Computed values

We ran r²SCAN on Sr2Pd4Ge3As (P-4m2) and found that its electron occupation of the 4d subshell per palladium atom is 9.3, its mean energy of the filled palladium 4d states measured from the Fermi level is -3.52 eV, its electron occupation of the 4s subshell per germanium atom is 1.6, its mean energy of the filled germanium 4s states measured from the Fermi level is -8.69 eV, its electron occupation of the 4p subshell per germanium atom is 3.0 and its mean energy of the filled germanium 4p states measured from the Fermi level is -3.05 eV.

We ran r²SCAN+rVV10 on Cs2BeVS4 (Fddd) and found that its electron occupation of the 5p subshell per cesium atom is 6.0, its mean energy of the filled cesium 5p states measured from the Fermi level is -9.13 eV, its electron occupation of the 3d subshell per vanadium atom is 3.7, its mean energy of the filled vanadium 3d states measured from the Fermi level is -3.19 eV, its electron occupation of the 3p subshell per sulfur atom is 4.7 and its mean energy of the filled sulfur 3p states measured from the Fermi level is -3.39 eV.